Crystal	Symmetry	System	Functional	Remark	Result
Ag8SF6	R-3	-	PBEsol	-	frequency of the lowest Γ-point optical mode (negative values denote imaginary frequencies) 29.38 1/cm
Ca2SnO4	Pbam	interstitial O, in the growth that favours it most	r²SCAN with HSE06 band edges	-	E_f(q = +2, E_F = E_VBM) 0.47 eV; E_f(q = +1, E_F = E_VBM) 0.85 eV; E_f(q = 0, E_F = E_VBM) 1.89 eV; E_f(q = -1, E_F = E_VBM) 4.88 eV; E_f(q = -2, E_F = E_VBM) 7.56 eV
Mo2ZrS3Te3	P3m1, #156	lattice fixed to that of Hf2ZrS3Te3	HSE06	-	calculated bandgap 0.0 eV
LuTa6Cl18	R-3, #148	-	r²SCAN+rVV10 shifted to the HSE06 gap	-	zero-frequency electronic refractive index 2.33; electronic dielectric constant 5.45; refractive index at 589 nm 1.73; double refraction at long wavelengths 0.002
HfZrCN	I-4m2, #119	(100)-oriented surface, 9.2 Å thin film	PBEsol	-	γ_surf 1.7 J/m^2
Co3Ge	Pm-3m	-	r2SCAN	doubtful: the cells may be in different spin or electronic states, so their differences needn't come from the stated change	volume 12 Å3/atom
P-3m1 La2O3(0001) on monolayer WSe2	-	-	r²SCAN+rVV10	an idealized interface; this method failed its lab check	inverse interface capacitance 1/C_i (ions relaxed) 5.0 m²/F; interface contribution to EOT (relaxed ions) 1.7 Å
AgB2PO6	C2/c, #15	-	r²SCAN + SOC	-	VB spin splitting 0.00 meV; k-linear spin-splitting coefficient of the valence band 0.00 eV Å; conduction-electron spin splitting 0.00 meV; k-linear conduction-band spin-splitting coefficient 0.00 eV Å